Calculated properties

[HSE06 + SOC] BiSb3Te6 (space group R-3m): undoped conductivity over relaxation time (300 K) = 0.15 ×10¹⁸ per Ω m s, undoped conductivity over relaxation time (600 K) = 1.8 ×10¹⁸ per Ω m s, undoped conductivity over relaxation time (900 K) = 4.9 ×10¹⁸ per Ω m s
[HSE06 + SOC] Sr2AlSiP (space group P21/m): undoped conductivity over relaxation time (600 K) = 0.0076 ×10¹⁸ per Ω m s, undoped conductivity over relaxation time (900 K) = 0.14 ×10¹⁸ per Ω m s
[r2SCAN + SOC] anti-Ruddlesden–Popper Ca4As2O: undoped conductivity over relaxation time (900 K) = 0.00043 ×10¹⁸ per Ω m s
[r2SCAN + SOC] AgInSeS (space group I212121) (remark: The undoped crystal's own electrons and holes change the coefficient by 10 μV/K or more up to 10¹⁸ per cm³ at 600 K and up to 10¹⁹ at 900 K, and the second set's often at heavier doping and lower temperature too. Those values, of which some even have their sign reversed, hang on the gap, and on giving electrons and holes the same relaxation time. r2SCAN usually makes a gap too narrow. HSE06 gives these bands a gap of 1.23 eV): undoped conductivity over relaxation time (600 K) = 0.0075 ×10¹⁸ per Ω m s, undoped conductivity over relaxation time (900 K) = 0.12 ×10¹⁸ per Ω m s
[r2SCAN + SOC] zirconium tritelluride (ZrTe3) (space group P2_1/m) (remark: The undoped crystal's own electrons and holes change the coefficient by 10 μV/K or more up to 10²¹ per cm³ at 300 K, up to 10²¹ at 600 K and up to 10²¹ at 900 K, and the second set's often at heavier doping and lower temperature too. Those values, of which some even have their sign reversed, hang on the overlap, and on giving electrons and holes the same relaxation time. r2SCAN can close a real gap. HSE06 gives these bands no gap): undoped conductivity over relaxation time (300 K) = 220 ×10¹⁸ per Ω m s, undoped conductivity over relaxation time (600 K) = 220 ×10¹⁸ per Ω m s, undoped conductivity over relaxation time (900 K) = 220 ×10¹⁸ per Ω m s
[HSE06 + SOC] RbBa4Sb3O (space group I4/mcm): undoped conductivity over relaxation time (900 K) = 0.0018 ×10¹⁸ per Ω m s
[r2SCAN + SOC] Cu3PSe2S2 (space group Pmn21) (remark: The undoped crystal's own electrons and holes change the coefficient by 10 μV/K or more up to 10¹⁹ per cm³ at 900 K, and the second set's often at heavier doping and lower temperature too. Those values hang on the gap, and on giving electrons and holes the same relaxation time. r2SCAN usually makes a gap too narrow. HSE06 gives these bands a gap of 1.56 eV): undoped conductivity over relaxation time (600 K) = 0.0024 ×10¹⁸ per Ω m s, undoped conductivity over relaxation time (900 K) = 0.069 ×10¹⁸ per Ω m s
[r2SCAN + SOC] TlNbOBr4 (space group C2): undoped conductivity over relaxation time (best conducting, 600 K) = 9.6e-05 ×10¹⁸ per Ω m s, undoped conductivity over relaxation time (best conducting, 900 K) = 0.0089 ×10¹⁸ per Ω m s, undoped conductivity over relaxation time (second, 600 K) = 2.4e-05 ×10¹⁸ per Ω m s, undoped conductivity over relaxation time (second, 900 K) = 0.0022 ×10¹⁸ per Ω m s, undoped conductivity over relaxation time (third, 600 K) = 1.2e-05 ×10¹⁸ per Ω m s, undoped conductivity over relaxation time (third, 900 K) = 0.0011 ×10¹⁸ per Ω m s
[r2SCAN + SOC] ZnSnP14 (space group Pnma) (remark: The undoped crystal's own electrons and holes change the coefficient by 10 μV/K or more up to 10¹⁸ per cm³ at 900 K, and the second set's often at heavier doping and lower temperature too. Those values hang on the gap, and on giving electrons and holes the same relaxation time. r2SCAN usually makes a gap too narrow. In the DFT code and without spin-orbit coupling, HSE06 gives these bands a gap of 1.88 eV): undoped conductivity over relaxation time (a, 900 K) = 0.00072 ×10¹⁸ per Ω m s, undoped conductivity over relaxation time (b, 900 K) = 0.0035 ×10¹⁸ per Ω m s, undoped conductivity over relaxation time (c, 900 K) = 0.0013 ×10¹⁸ per Ω m s
[r2SCAN + SOC] RbAuTe (space group Pmma) (remark: The undoped crystal's own electrons and holes change the coefficient by 10 μV/K or more up to 10¹⁸ per cm³ at 900 K, and the second set's often at heavier doping and lower temperature too. Those values hang on the gap, and on giving electrons and holes the same relaxation time. r2SCAN usually makes a gap too narrow. HSE06 gives these bands a gap of 1.40 eV): undoped conductivity over relaxation time (a, 600 K) = 0.00045 ×10¹⁸ per Ω m s, undoped conductivity over relaxation time (a, 900 K) = 0.026 ×10¹⁸ per Ω m s, undoped conductivity over relaxation time (b, 600 K) = 8.1e-05 ×10¹⁸ per Ω m s, undoped conductivity over relaxation time (b, 900 K) = 0.0045 ×10¹⁸ per Ω m s, undoped conductivity over relaxation time (c, 600 K) = 9.1e-05 ×10¹⁸ per Ω m s, undoped conductivity over relaxation time (c, 900 K) = 0.0056 ×10¹⁸ per Ω m s
[r2SCAN + SOC] ErBi2O4Br (space group P4/mmm): undoped conductivity over relaxation time (900 K) = 0.00025 ×10¹⁸ per Ω m s
[r2SCAN + SOC] SrSi7P10 (space group P1) (remark: The undoped crystal's own electrons and holes change the coefficient by 10 μV/K or more up to 10¹⁹ per cm³ at 900 K, and the second set's often at heavier doping and lower temperature too. Those values hang on the gap, and on giving electrons and holes the same relaxation time. r2SCAN usually makes a gap too narrow. HSE06 gives these bands a gap of 1.36 eV): undoped conductivity over relaxation time (best conducting, 600 K) = 0.00090 ×10¹⁸ per Ω m s, undoped conductivity over relaxation time (best conducting, 900 K) = 0.038 ×10¹⁸ per Ω m s, undoped conductivity over relaxation time (second, 600 K) = 0.00042 ×10¹⁸ per Ω m s, undoped conductivity over relaxation time (second, 900 K) = 0.020 ×10¹⁸ per Ω m s, undoped conductivity over relaxation time (third, 600 K) = 0.00033 ×10¹⁸ per Ω m s, undoped conductivity over relaxation time (third, 900 K) = 0.018 ×10¹⁸ per Ω m s
[HSE06 + SOC] Ba4Sn2O (space group P2_1/m): undoped conductivity over relaxation time (300 K) = 4.2 ×10¹⁸ per Ω m s, undoped conductivity over relaxation time (600 K) = 7.8 ×10¹⁸ per Ω m s, undoped conductivity over relaxation time (900 K) = 11 ×10¹⁸ per Ω m s
[r2SCAN + SOC] GeTeSe (space group Immm) (remark: The undoped crystal's own electrons and holes change the coefficient by 10 μV/K or more up to 10²¹ per cm³ at 300 K, up to 10²¹ at 600 K and up to 10²¹ at 900 K, and the second set's often at heavier doping and lower temperature too. Those values hang on the overlap, and on giving electrons and holes the same relaxation time. r2SCAN can close a real gap): undoped conductivity over relaxation time (300 K) = 57 ×10¹⁸ per Ω m s, undoped conductivity over relaxation time (600 K) = 61 ×10¹⁸ per Ω m s, undoped conductivity over relaxation time (900 K) = 66 ×10¹⁸ per Ω m s
[r2SCAN + SOC] barium metavanadate (BaV2O6) (space group P-31m): undoped conductivity over relaxation time (900 K) = 0.00013 ×10¹⁸ per Ω m s
[r2SCAN + SOC] ordered Sn0.25Ge0.75Te (space group Pmn2_1) (remark: The undoped crystal's own electrons and holes change the coefficient by 10 μV/K or more up to 10¹⁸ per cm³ at 600 K and up to 10¹⁹ at 900 K, and the second set's often at heavier doping and lower temperature too. Those values hang on the gap, and on giving electrons and holes the same relaxation time. r2SCAN usually makes a gap too narrow. HSE06 gives these bands a gap of 0.64 eV): undoped conductivity over relaxation time (300 K) = 0.00021 ×10¹⁸ per Ω m s, undoped conductivity over relaxation time (600 K) = 0.095 ×10¹⁸ per Ω m s, undoped conductivity over relaxation time (900 K) = 1.0 ×10¹⁸ per Ω m s
[r2SCAN + SOC] ordered Sc2Se0.5S2.5 (space group C2/m) (remark: The undoped crystal's own electrons and holes change the coefficient by 10 μV/K or more up to 10¹⁹ per cm³ at 600 K and up to 10²⁰ at 900 K, and the second set's often at heavier doping and lower temperature too. Those values, of which some even have their sign reversed, hang on the gap, and on giving electrons and holes the same relaxation time. r2SCAN usually makes a gap too narrow. HSE06 gives these bands a gap of 0.95 eV): undoped conductivity over relaxation time (best conducting, 300 K) = 0.0016 ×10¹⁸ per Ω m s, undoped conductivity over relaxation time (best conducting, 600 K) = 0.22 ×10¹⁸ per Ω m s, undoped conductivity over relaxation time (best conducting, 900 K) = 1.5 ×10¹⁸ per Ω m s, undoped conductivity over relaxation time (second, 300 K) = 0.0015 ×10¹⁸ per Ω m s, undoped conductivity over relaxation time (second, 600 K) = 0.22 ×10¹⁸ per Ω m s, undoped conductivity over relaxation time (second, 900 K) = 1.4 ×10¹⁸ per Ω m s
[r2SCAN + SOC] příbramite (CuSbSe2) (space group Pnma) (remark: The undoped crystal's own electrons and holes change the coefficient by 10 μV/K or more up to 10¹⁸ per cm³ at 600 K and up to 10²⁰ at 900 K, and the second set's often at heavier doping and lower temperature too. Those values, of which some even have their sign reversed, hang on the gap, and on giving electrons and holes the same relaxation time. r2SCAN usually makes a gap too narrow): undoped conductivity over relaxation time (600 K) = 0.021 ×10¹⁸ per Ω m s, undoped conductivity over relaxation time (900 K) = 0.35 ×10¹⁸ per Ω m s
[r2SCAN + SOC] CdAl4P4Se (space group R3m): undoped conductivity over relaxation time (900 K) = 0.00012 ×10¹⁸ per Ω m s
[HSE06 + SOC] Ag2ZnSnTe2S2 (space group Fmm2): undoped conductivity over relaxation time (a, 300 K) = 0.017 ×10¹⁸ per Ω m s, undoped conductivity over relaxation time (a, 600 K) = 0.53 ×10¹⁸ per Ω m s, undoped conductivity over relaxation time (a, 900 K) = 2.2 ×10¹⁸ per Ω m s, undoped conductivity over relaxation time (b, 300 K) = 0.014 ×10¹⁸ per Ω m s, undoped conductivity over relaxation time (b, 600 K) = 0.42 ×10¹⁸ per Ω m s, undoped conductivity over relaxation time (b, 900 K) = 1.5 ×10¹⁸ per Ω m s
[HSE06 + SOC] CaGa2As2 (space group R-3m): undoped conductivity over relaxation time (300 K) = 0.00092 ×10¹⁸ per Ω m s, undoped conductivity over relaxation time (600 K) = 0.098 ×10¹⁸ per Ω m s, undoped conductivity over relaxation time (900 K) = 0.61 ×10¹⁸ per Ω m s
[r2SCAN + SOC] silicon monotelluride (SiTe) (space group Cm) (remark: The undoped crystal's own electrons and holes change the coefficient by 10 μV/K or more up to 10¹⁸ per cm³ at 600 K and up to 10¹⁹ at 900 K, and the second set's often at heavier doping and lower temperature too. Those values, of which some even have their sign reversed, hang on the gap, and on giving electrons and holes the same relaxation time. r2SCAN usually makes a gap too narrow. HSE06 gives these bands a gap of 0.92 eV): undoped conductivity over relaxation time (best conducting, 300 K) = 5.4e-05 ×10¹⁸ per Ω m s, undoped conductivity over relaxation time (best conducting, 600 K) = 0.064 ×10¹⁸ per Ω m s, undoped conductivity over relaxation time (best conducting, 900 K) = 0.87 ×10¹⁸ per Ω m s, undoped conductivity over relaxation time (second, 300 K) = 1.5e-05 ×10¹⁸ per Ω m s, undoped conductivity over relaxation time (second, 600 K) = 0.019 ×10¹⁸ per Ω m s, undoped conductivity over relaxation time (second, 900 K) = 0.26 ×10¹⁸ per Ω m s
[r2SCAN + SOC] Mo3Al8 (space group C2/m) (remark: The undoped crystal's own electrons and holes change the coefficient by 10 μV/K or more up to 10²⁰ per cm³ at 300 K, up to 10²¹ at 600 K and up to 10²¹ at 900 K, and the second set's often at heavier doping and lower temperature too. Those values, of which some even have their sign reversed, hang on the overlap, and on giving electrons and holes the same relaxation time. HSE06 gives these bands a gap of 0.18 eV): undoped conductivity over relaxation time (300 K) = 5.3 ×10¹⁸ per Ω m s, undoped conductivity over relaxation time (600 K) = 8.9 ×10¹⁸ per Ω m s, undoped conductivity over relaxation time (900 K) = 13 ×10¹⁸ per Ω m s
[r2SCAN + SOC] ordered Cd0.2Zn0.8Se (space group R3m): undoped conductivity over relaxation time (a, 900 K) = 0.0015 ×10¹⁸ per Ω m s, undoped conductivity over relaxation time (c, 900 K) = 0.0013 ×10¹⁸ per Ω m s
[HSE06 + SOC] HfZnPN (space group R-3m): undoped conductivity over relaxation time (600 K) = 0.0042 ×10¹⁸ per Ω m s, undoped conductivity over relaxation time (900 K) = 0.095 ×10¹⁸ per Ω m s
[HSE06 + SOC] ordered BeSn0.5Si0.5P2 (space group I-4): undoped conductivity over relaxation time (900 K) = 0.00027 ×10¹⁸ per Ω m s
[r2SCAN + SOC] germanium(II) telluride (GeTe) (space group Pnma) (remark: The undoped crystal's own electrons and holes change the coefficient by 10 μV/K or more up to 10¹⁹ per cm³ at 600 K and up to 10²⁰ at 900 K, and the second set's often at heavier doping and lower temperature too. Those values, of which some even have their sign reversed, hang on the gap, and on giving electrons and holes the same relaxation time. r2SCAN usually makes a gap too narrow. HSE06 gives these bands a gap of 0.48 eV): undoped conductivity over relaxation time (a, 300 K) = 0.022 ×10¹⁸ per Ω m s, undoped conductivity over relaxation time (a, 600 K) = 0.83 ×10¹⁸ per Ω m s, undoped conductivity over relaxation time (a, 900 K) = 3.6 ×10¹⁸ per Ω m s, undoped conductivity over relaxation time (b, 300 K) = 0.0083 ×10¹⁸ per Ω m s, undoped conductivity over relaxation time (b, 600 K) = 0.34 ×10¹⁸ per Ω m s, undoped conductivity over relaxation time (b, 900 K) = 1.5 ×10¹⁸ per Ω m s
[r2SCAN + SOC] Ba2Cd2As3 (space group C2/m) (remark: The undoped crystal's own electrons and holes change the coefficient by 10 μV/K or more up to 10¹⁹ per cm³ at 600 K and up to 10¹⁹ at 900 K, and the second set's often at heavier doping and lower temperature too. Those values, of which some even have their sign reversed, hang on the gap, and on giving electrons and holes the same relaxation time. r2SCAN usually makes a gap too narrow. HSE06 gives these bands a gap of 0.65 eV): undoped conductivity over relaxation time (300 K) = 0.0029 ×10¹⁸ per Ω m s, undoped conductivity over relaxation time (600 K) = 0.20 ×10¹⁸ per Ω m s, undoped conductivity over relaxation time (900 K) = 0.97 ×10¹⁸ per Ω m s
[HSE06 + SOC] SrAgScTe3 (space group P2_1/m): undoped conductivity over relaxation time (600 K) = 0.0014 ×10¹⁸ per Ω m s, undoped conductivity over relaxation time (900 K) = 0.035 ×10¹⁸ per Ω m s
[HSE06 + SOC] MgGa2SnAs4 (space group I-42m): undoped conductivity over relaxation time (a, 600 K) = 6.7e-05 ×10¹⁸ per Ω m s, undoped conductivity over relaxation time (a, 900 K) = 0.0046 ×10¹⁸ per Ω m s, undoped conductivity over relaxation time (c, 600 K) = 6.4e-05 ×10¹⁸ per Ω m s, undoped conductivity over relaxation time (c, 900 K) = 0.0044 ×10¹⁸ per Ω m s
[r2SCAN + SOC] Ca5Si3 (space group I4/mcm) (remark: The undoped crystal's own electrons and holes change the coefficient by 10 μV/K or more up to 10²¹ per cm³ at 300 K, up to 10²¹ at 600 K and up to 10²¹ at 900 K, and the second set's often at heavier doping and lower temperature too. Those values, of which some even have their sign reversed, hang on the overlap, and on giving electrons and holes the same relaxation time. r2SCAN can close a real gap. HSE06 gives these bands no gap): undoped conductivity over relaxation time (a, 300 K) = 15 ×10¹⁸ per Ω m s, undoped conductivity over relaxation time (a, 600 K) = 23 ×10¹⁸ per Ω m s, undoped conductivity over relaxation time (a, 900 K) = 31 ×10¹⁸ per Ω m s, undoped conductivity over relaxation time (c, 300 K) = 12 ×10¹⁸ per Ω m s, undoped conductivity over relaxation time (c, 600 K) = 12 ×10¹⁸ per Ω m s, undoped conductivity over relaxation time (c, 900 K) = 14 ×10¹⁸ per Ω m s
[r2SCAN + SOC] Ba2Mg2P3 (space group C2/m) (remark: The undoped crystal's own electrons and holes change the coefficient by 10 μV/K or more up to 10¹⁸ per cm³ at 600 K and up to 10¹⁹ at 900 K, and the second set's often at heavier doping and lower temperature too. Those values, of which some even have their sign reversed, hang on the gap, and on giving electrons and holes the same relaxation time. r2SCAN usually makes a gap too narrow. HSE06 gives these bands a gap of 0.94 eV): undoped conductivity over relaxation time (best conducting, 300 K) = 7.6e-05 ×10¹⁸ per Ω m s, undoped conductivity over relaxation time (best conducting, 600 K) = 0.059 ×10¹⁸ per Ω m s, undoped conductivity over relaxation time (best conducting, 900 K) = 0.63 ×10¹⁸ per Ω m s, undoped conductivity over relaxation time (second, 300 K) = 2.1e-05 ×10¹⁸ per Ω m s, undoped conductivity over relaxation time (second, 600 K) = 0.014 ×10¹⁸ per Ω m s, undoped conductivity over relaxation time (second, 900 K) = 0.13 ×10¹⁸ per Ω m s